- CsNO3 (Pmmn): HSE06 calculated direct gap E_g^dir 5.14 eV
- B2NbRu5Zr2 (P4/mbm): r²SCAN Fermi-level density of states 0.27 per eV per atom
- C13H10BrN3O3 (P-1): r2SCAN+rVV10 splitting of the top two valence bands 0.06 eV
- Ni3W (R-3m): LDA calculated E_g 0.00 eV
- Bi2O2Se (C2/c): HSE06 + spin-orbit coupling thermopower S (undoped, T = 900 K) -518 uV/K
- MnNi5P (P4/mmm): PET-OMat-S (machine-learned potential) frequency of the lowest Γ-point optical mode (negative values denote imaginary frequencies) 144.7 cm^-1
- Sn4Te3S (R-3m): r2SCAN+rVV10 compression modulus 50 GPa
- MnN3Sr3 (Cmcm), 600 K: r²SCAN lattice thermal conductivity along the a axis 1.9 W m⁻¹ K⁻¹, κ_lat (b axis) 1.9 W m⁻¹ K⁻¹, phonon thermal conductivity parallel to c 2.3 W m⁻¹ K⁻¹
- Ba2CaBi2 (Cmc21), C on Bi's site, site 4a at 0 0.18 0.74: r2SCAN+rVV10 with HSE06 band edges unpaired-electron count n_unp at a net charge of 0 1, unpaired-electron count n_unp at a net charge of -1 0.00
- a-ZTO (Sn:Zn = 58:42): r2SCAN+rVV10 (remark: a learned potential made the glass) minimum thermal conductivity at 300 K (Cahill-Pohl model) 0.98 W m⁻¹ K⁻¹, glass-limit thermal conductivity from Cahill's formula for T ≫ Θ_D 1.1 W m⁻¹ K⁻¹, longitudinal wave velocity 5.36 km s⁻¹, S-wave velocity 2.66 km s⁻¹
- CaFeGe (P4/nmm): HSE06 calculated direct gap E_g^dir 0.50 eV
- BiGdO3 (R-3): r²SCAN logarithmic derivative of the magnetic moment with respect to volume 0.01, bulk modulus B 65.7 GPa
- BaAu10Pb (I41/amd): r²SCAN total magnetic moment per atom 0.00 μ_B/atom
- CuGeNO (Pmc21), free holes: r2SCAN + spin-orbit coupling (remark: The undoped crystal's own electrons and holes change the coefficient by 10 μV/K or more up to 10¹⁸ per cm³ at 900 K, and the second set's often at heavier doping and lower temperature too. Those values hang on the gap, and on giving electrons and holes the same relaxation time. r2SCAN usually makes a gap too narrow. HSE06 gives these bands a gap of 2.30 eV) maximum PF/τ at 300 K 8.6 ×10¹⁰ W/(m K² s), maximum PF/τ at 600 K 18 ×10¹⁰ W/(m K² s), maximum PF/τ at 900 K 29 ×10¹⁰ W/(m K² s)
- As4GeS3Y8 (R-3m): r²SCAN atomic volume 23.5 Å3/atom
- AlCdCuTe3 (Cm), conduction electrons: HSE06 + spin-orbit coupling S (600 K, doping 1e+18 cm⁻³) -395 uV/K, S (600 K, doping 1e+19 cm⁻³) -231 uV/K, S (600 K, doping 1e+20 cm⁻³) -150 uV/K
- HgRb2SnTe4 (I-42m): HSEsol ΔE_f -0.67 eV/atom
- Si3C (P-4m2), at 300 K: r²SCAN cubic anharmonic force as a percentage of the harmonic force at classical thermal displacements 14, Γ_4ph as a percentage of Γ_total for heat-carrying phonons 4, coherence contribution to lattice thermal conductivity in percent 0.00
- Sc2SnTe4 (Pnma): HSE06 ΔE_f -1.08 eV/atom
- NbW4Mo (C2/m): r²SCAN Nb 4d partial density of states at the Fermi level per eV per Nb atom 0.31, W 5d partial density of states at the Fermi level per eV per W atom 0.29, Mo 4d partial density of states at the Fermi level per eV per Mo atom 0.32
- trirutile O6Sb2Zn, Al_{Zn} defect, at the allowed chemical potentials that minimize its formation energy: r2SCAN with HSE06 band edges (remark: further charges may be stable) defect formation energy at the valence band maximum (q = +1) -2.67 eV
- B4Fe2Mn(112) (Immm): PBEsol specific surface energy 2.26 J m⁻²
- Ca3Ir4Si4 (I-43m): PBEsol + spin-orbit coupling resistivity temperature coefficient α at 300 K 0.38 % per K, ρ(77 K) 21 μΩ-cm, electrical resistivity ρ at 300 K of a 8 nm wire oriented along the most favourable of the three axes 190 μΩ-cm, 300 K current-weighted mean free path of conduction electrons 3.5 nm, Drude scattering time τ at 300 K 9.0 fs, κ_e (Wiedemann–Franz, 300 K) 5.1 W m⁻¹ K⁻¹
- As2GeMg (I-42d): HSE06 with spin-orbit coupling calculated E_g 1.51 eV
- stringhamite (CaCuSiO4·H2O): r2SCAN+U Neel temperature 7.8 K, mean-field critical temperature 24 K, Weiss temperature θ_W -24 K, energy span of the magnon dispersion 15 meV, spin-wave velocity along the fastest direction 5.1 km s⁻¹
- CoIrRh (Imm2): r²SCAN magnetic moment on the cobalt atom 1.97 μB, magnetic moment on the rhodium atom 0.07 μB, magnetic moment on the iridium atom 0.12 μB
- C4H8MnN2O6 (C2/c): r2SCAN+U+rVV10 shear modulus 9.7 GPa, Young's modulus of elasticity 25.3 GPa, Poisson's ratio ν 0.31, mass density 1.91 g/cm^3, bulk modulus B 15.8 GPa, universal elastic anisotropy index 4.6
- Rb3HgNp3S8 (C2/m): r2SCAN+rVV10 minimum Hg–S interatomic distance 2.47 angstrom, minimum Np–S interatomic distance 2.69 angstrom, minimum Rb–S interatomic distance 3.28 angstrom
- Hf3Zr2Se10 (C2/m): rev-vdW-DF2 (remark: doubtful: it includes the strain energy of another functional's geometry) ΔE_f -1.39 eV/atom
- Al4Si (I4/m): r²SCAN Im ε_inter at ħω = 3 eV 9.2, Im ε_inter at ħω = 5 eV 1.8
- In4Sr (I4/mmm): r²SCAN Sr 4d partial density of states at the Fermi level per eV per Sr atom 0.14, In 5s partial density of states at the Fermi level per eV per In atom 0.035, In 5p partial density of states at the Fermi level per eV per In atom 0.15
- Ag2MgS4Sn (P-42m), (001) biaxial strain, ε = -3%: PBEsol frequency of the lowest Γ-point optical mode (negative values denote imaginary frequencies) 14.39 cm^-1